Computed values

At the r2SCAN meta-GGA level, CuPtF6 (Cc) (600 K) shows a lattice thermal conductivity (a) of 1.7 W/(m K), a lattice thermal conductivity (b) of 1.7 W/(m K) and a lattice thermal conductivity (c) of 1.7 W/(m K).

At the r2SCAN+U level, NbMo2O6 (P42nm) shows a calculated band gap of 0.83 eV.

At the r2SCAN+rVV10 level, ordered RbYTe1.5S0.5 (P3m1) shows an energy above hull of 33 meV/atom, a cohesive energy of 4.37 eV/atom, a density of 4.65 g/cm³ and a formation energy with spin-orbit coupling of -1.752 eV/atom.

At the r2SCAN+rVV10 level, amorphous Si0.64Al0.29B0.07O0.576N0.829 (remark: a learned potential made the glass) shows a density of 2.860 g/cm³, a Young's modulus of 171.321 GPa, a mean coordination of the cations of 3.968, a mean bond length of 1.735 Å and a formation energy of -1.807 eV/atom.

According to r2SCAN meta-GGA, Y5Sc4Ga4 (I4/m) has a nearest neighbours (Sc–Ga) of 2.87 Å and a nearest neighbours (Y–Ga) of 3.07 Å.

At the r2SCAN+rVV10 level, TaTe2 (R3m) shows a log moment slope with log volume of 1.51 and a hydrostatic bulk modulus of 29.5 GPa.

At the r2SCAN+rVV10 level, calcium ferrite-type CaAl2O4 (Pnma) shows a density of 4.01 g/cm³, an energy above competing phases of 21 meV/atom and a cohesive energy of 6.38 eV/atom. In the lab, CaAl2O4 (monoclinic, P21/c) shows a density of 2.98 g/cm³ (298 K).

According to r2SCAN+rVV10, the 3C-Ag(111)/body-centered cubic K(111) interface has a work of separation of 0.969 J/m², a shortest distance across of 3.01 Å and a contact potential of 2.33 eV.

According to r2SCAN with HSE06 band edges, a Sm substitutional on Ca (Sm_Ca) in CaMg3SiN4 (I41/a) (at the allowed chemical potentials that minimize its formation energy) (remark: further charges may be stable) has a formation energy with Fermi level in mid gap of -0.14 eV.

According to r2SCAN+rVV10 with HSE06 band edges, Cs on Sm's site in CsSmSiS4 (P212121) has an emission width at 300 K (electron capture at charge -1) of 0.51 eV.

According to r2SCAN+rVV10 with HSE06 band edges, P63mc CdS(10-10) on P-3m1 La2O3(01-11) has a valence offset (film less substrate) of 0.719 eV and a conduction offset (film less substrate) of -2.36 eV.

According to r2SCAN meta-GGA, La2O2S (P63/mmc) has a mean on site force constant (La) of 184 N/m, a mean on site force constant (O) of 120 N/m and a mean on site force constant (S) of 84 N/m.